First-principles data

Task: estimate the r²SCAN+rVV10 result for monoclinic ZrTaSe₄ (zirconium tantalum selenide) (space group C2/m).
Answer: unit-cell volume 284.2 Å³ and number of formula units Z 2

Q: What does r²SCAN+U give for triclinic Yb₂VF₈ (ytterbium vanadium fluoride) (space group P1̄)?
A: The unit-cell volume is 144.0 Å³, the number of formula units Z is 1 and the volume per atom is 13.09 Å³.

Q: What does HSE06 hybrid DFT give for rhombohedral CdO (cadmium oxide) (space group R3m)?
A: The unit-cell volume (hexagonal axes, 30 atoms) is 489.7 Å³ and the volume per atom is 16.32 Å³.

Q: What does r2SCAN meta-GGA give for orthorhombic BaScAuTe₃ (barium scandium gold telluride) (space group Cmcm)?
A: The unit-cell volume is 736.9 Å³ and the number of atoms in the cell is 24.

Q: What does PBE+U give for monoclinic Mn₃O₁₄Pr₂Sb₃ (space group C2/m)?
A: The unit-cell volume (Z = 2) is 568.9 Å³.

Q: What does r2SCAN meta-GGA give for trigonal AsCl₆KMg (space group P312)?
A: The unit-cell volume (Z = 1) is 252.8 Å³ and the volume per atom is 28.09 Å³.

Task: estimate the PET-OMat-S (machine-learned potential) result for rhombohedral PbCdTe₂ (lead cadmium telluride) (space group R3̄m).
Answer: unit-cell volume (hexagonal axes) 384.3 Å³ and number of atoms in the cell 12

Task: estimate the DFT (PBE) result for MoNbSe4 (space group Cmmm).
Answer: unit-cell volume (12 atoms) 271.7 Å³

Q: What does r2SCAN meta-GGA give for rhombohedral Cd₃S₃TeZn (space group R3m)?
A: The unit-cell volume (hexagonal axes) is 621.3 Å³ and the number of atoms in the cell is 24.

Q: What does r2SCAN meta-GGA give for orthorhombic CdCu₂GeSe₂Te₂ (space group Fmm2)?
A: The unit-cell volume (32 atoms) is 826.0 Å³.

Task: estimate the r2SCAN meta-GGA result for ReAu5Bi3Sb9 (space group P-3).
Answer: unit-cell volume (36 atoms) 919.1 Å³

Q: What does EAM (force field) give for tetragonal intermetallic Zr₂AgAl (space group I4/mmm)?
A: The unit-cell volume (8 atoms) is 164.5 Å³ and the volume per atom is 20.56 Å³.

Q: What does TM give for orthorhombic CHf₄N₃ (space group Pmmm)?
A: The unit-cell volume (Z = 1) is 93.30 Å³.

Q: What does PET-OMat-S (machine-learned potential) give for hexagonal intermetallic LaOs₃Pb₂ (space group P6/mmm)?
A: The unit-cell volume is 128.2 Å³, the number of formula units Z is 1 and the volume per atom is 21.37 Å³.

Q: What does r²SCAN+rVV10 give for triclinic Br₂ClLu (space group P1)?
A: The unit-cell volume (Z = 2) is 250.2 Å³.

Task: estimate the r2SCAN meta-GGA result for tetragonal Mo₅Si₃.
Answer: unit-cell volume 455.0 Å³ and number of formula units Z 4